Calculations on amorphous Sn74In15Zn11 oxide with r2SCAN+rVV10 (remark: a learned potential made the glass) yield an average Z*(In) of 3.37 e, an average Z*(O) of -2.09 e, an average Z*(Sn) of 4.10 e and an average Z*(Zn) of 2.29 e.
With r2SCAN+rVV10, we obtain for amorphous Ge29.7Ti3.7O66.7 (remark: a learned potential made the glass) an average Z*(Ge) of 3.36 e, an average Z*(O) of -1.71 e and an average Z*(Ti) of 4.02 e.
With r2SCAN+rVV10, we obtain for amorphous In55Ge21Sn14W10 oxide (remark: a learned potential made the glass) an average Z*(Ge) of 3.54 e, an average Z*(In) of 3.37 e, an average Z*(O) of -2.05 e, an average Z*(Sn) of 3.99 e and an average Z*(W) of 5.69 e.
With r2SCAN+rVV10, we obtain for glassy Si–Ca–O–N (21.9 at.% Si, 19.4 at.% Ca, 49.2 at.% O and 9.4 at.% N) (remark: a learned potential made the glass) an average Z*(Ca) of 2.36 e, an average Z*(N) of -2.17 e, an average Z*(O) of -1.88 e and an average Z*(Si) of 3.04 e.
With r2SCAN+rVV10, we obtain for amorphous Si30.5B3.4O66.1 (remark: a learned potential made the glass) an average Z*(B) of 2.17 e, an average Z*(O) of -1.57 e and an average Z*(Si) of 3.17 e.
Calculations on amorphous In71Ga16Mg13 oxide with r2SCAN+rVV10 (remark: a learned potential made the glass) yield an average Z*(Ga) of 2.94 e, an average Z*(In) of 3.23 e, an average Z*(Mg) of 2.12 e and an average Z*(O) of -2.12 e.
Calculations on amorphous Ta20.6Hf6.5Nb2.4O70.5 with r2SCAN+rVV10 (remark: a learned potential made the glass) yield an average Z*(Hf) of 5.44 e, an average Z*(Nb) of 5.77 e, an average Z*(O) of -2.46 e and an average Z*(Ta) of 5.98 e.
With r2SCAN+rVV10, we obtain for amorphous B70Al30 oxynitride with 32% N (remark: a learned potential made the glass) an average Z*(Al) of 2.77 e, an average Z*(B) of 2.11 e, an average Z*(N) of -1.96 e and an average Z*(O) of -1.71 e.
Calculations on amorphous Si32.2Mg1.7O66.1 with r2SCAN+rVV10 (remark: a learned potential made the glass) yield an average Z*(Mg) of 1.98 e, an average Z*(O) of -1.61 e and an average Z*(Si) of 3.21 e.
Calculations on amorphous germanium-sulfur (39 at.% Ge and 61 at.% S) with r2SCAN+rVV10 (remark: a learned potential made the glass) yield an average Z*(Ge) of 2.44 e and an average Z*(S) of -1.56 e.
With r2SCAN+rVV10, we obtain for amorphous Si25.2B7.5Ca2.8O64.5 (remark: a learned potential made the glass; the cells have voids) an average Z*(B) of 2.16 e, an average Z*(Ca) of 2.29 e, an average Z*(O) of -1.61 e and an average Z*(Si) of 3.21 e.
With r2SCAN+rVV10, we obtain for amorphous Si33.8Al7.4O18.8N40 (remark: a learned potential made the glass) an average Z*(Al) of 2.77 e, an average Z*(N) of -2.32 e, an average Z*(O) of -1.97 e and an average Z*(Si) of 3.23 e.
Calculations on amorphous Al24.4Sr12Hf5O58.6 with r2SCAN+rVV10 (remark: a learned potential made the glass) yield an average Z*(Al) of 2.62 e, an average Z*(Hf) of 4.32 e, an average Z*(O) of -1.97 e and an average Z*(Sr) of 2.46 e.
Calculations on amorphous Hf56Sc44 oxide with r2SCAN+rVV10 (remark: a learned potential made the glass) yield an average Z*(Hf) of 4.92 e, an average Z*(O) of -2.49 e and an average Z*(Sc) of 3.81 e.
Calculations on amorphous Al26.4La8.8Y4.8O60 with r2SCAN+rVV10 (remark: a learned potential made the glass) yield an average Z*(Al) of 2.68 e, an average Z*(La) of 3.93 e, an average Z*(O) of -2.04 e and an average Z*(Y) of 3.63 e.
Calculations on amorphous Si29.9La8.4O40.1N21.6 with r2SCAN+rVV10 (remark: a learned potential made the glass) yield an average Z*(La) of 3.95 e, an average Z*(N) of -2.29 e, an average Z*(O) of -1.98 e and an average Z*(Si) of 3.20 e.